Within PBEsol, Ag1 Cu1 Hf1 Ti1 (#99) is found to have a unit cell volume of 65.45 Å³, a number of formula units Z of 1 and a volume per atom of 16.36 Å³.
GaBSb2 (P-4m2) was studied in LDA, where its unit cell volume (4 atoms) equals 88.53 Å³ and its volume per atom equals 22.13 Å³.
Ge1 P4 Rb4 Se12 (#29) was studied in r2SCANh, where its unit cell volume (84 atoms) equals 2670 Å³.
Within PBEsol, B4 Fe1 Ni3 (#6) is found to have a unit cell volume (8 atoms) of 62.25 Å³.
Al2 Co1 Ir1 (#139) was studied in revPBE, where its unit cell volume equals 207.6 Å³, its number of formula units Z equals 4 and its volume per atom equals 12.97 Å³.
Within LDA, N1 Sn4 (#65) is found to have a unit cell volume of 218.3 Å³, a number of atoms in the cell of 10 and a volume per atom of 21.83 Å³.
Within HSE06+D3, Ca1 O3 Pb2 (#62) is found to have a unit cell volume of 436.1 Å³ and a number of atoms in the cell of 24.
Ge4 S1 Te3 (#6) was studied in r2SCAN+rVV10, where its unit cell volume equals 208.3 Å³, its number of atoms in the cell equals 8 and its volume per atom equals 26.04 Å³.
Within PBE, Pt6TeSe5 (R32) is found to have a unit cell volume (hexagonal axes) of 716.9 Å³, a number of formula units Z of 3 and a volume per atom of 19.91 Å³.
Within MACE-MPA-0 (machine-learned potential), Ba1 S2 Sc2 Se2 (#66) is found to have a unit cell volume of 858.7 Å³ and a number of formula units Z of 4.
AlB2-type magnesium diboride was studied in r2SCAN, where its unit cell volume equals 28.56 Å³ and its number of atoms in the cell equals 3.
Al5InN3P3 (P31m) was studied in PBE, where its unit cell volume (12 atoms) equals 192.1 Å³ and its volume per atom equals 16.01 Å³.
Al1 As1 Ga3 Sb3 (#38) was studied in PET-MAD-S 1.6 (machine-learned potential), where its unit cell volume equals 441.1 Å³ and its number of formula units Z equals 2.
Within r2SCAN+U, Ba1 Cu1 Fe1 La1 O5 (#47) is found to have a unit cell volume of 119.9 Å³ and a number of formula units Z of 1.
Fe1 O6 Sr1 Te1 (#5) was studied in r2SCAN+rVV10, where its unit cell volume (Z = 2) equals 242.8 Å³.
Ga1 N6 Sc5 (#123) was studied in PET-OMat-S+D3(BJ) (machine-learned potential), where its unit cell volume equals 132.1 Å³ and its number of formula units Z equals 1.
Within HSE03, C1 N3 Ti2 W2 (#25) is found to have a unit cell volume of 79.92 Å³, a number of atoms in the cell of 8 and a volume per atom of 9.990 Å³.
Within r2SCAN, NaAlTe2 (C2) is found to have a unit cell volume (Z = 4) of 735.3 Å³ and a volume per atom of 45.96 Å³.
Al1 Fe2 Mo1 (#225) was studied in PET-OMat-S (machine-learned potential) (remark: not the ground state), where its unit cell volume equals 199.5 Å³, its number of atoms in the cell equals 16 and its volume per atom equals 12.47 Å³.
Ag1 As1 La1 (#194) was studied in HSE06, where its unit cell volume (6 atoms) equals 143.0 Å³.
Within PBE, Al1 As5 Ga5 P1 (#156) is found to have a unit cell volume (Z = 1) of 281.3 Å³.
VB (I41/amd) was studied in r2SCAN, where its unit cell volume (Z = 8) equals 143.4 Å³ and its volume per atom equals 8.960 Å³.
Ba2 H1 I1 O6 (#8) was studied in r2SCAN, where its unit cell volume (Z = 2) equals 295.4 Å³ and its volume per atom equals 14.77 Å³.
Within r2SCAN, BaSrTc2O6 (Fm-3m) is found to have a unit cell volume of 511.2 Å³ and a number of formula units Z of 4.